Computed values

r2SCAN meta-GGA predicts that the (211) surface of C15 MgZn2 (space group Fd-3m) has a surface energy of 1.0 J/m2.

RS-DDH gives K2CdSnS4 (space group C2) (+0.8% uniaxial strain along [010]) a calculated band gap of 3.6 eV. Measurements on unstrained K2CdSnS4 (monoclinic) find a band gap of 2.2 eV.

r2SCAN+rVV10 with HSE06 band edges gives trigonal GeO2(10-11) covered by cubic Mo3Ga(110) (remark: this method failed a lab check: a barrier's change between two metals on one substrate) an electron barrier of 0.648 eV and a hole barrier of 4.78 eV.

r2SCAN+rVV10 gives amorphous niobium tungsten titanium silicon oxide (Nb0.51W0.22Ti0.2Si0.07O2.475) (remark: a learned potential made the glass) a mean Born charge (Nb) of 6.29 e, a mean Born charge (O) of -2.36 e, a mean Born charge (Si) of 4.33 e, a mean Born charge (Ti) of 5.20 e and a mean Born charge (W) of 5.83 e.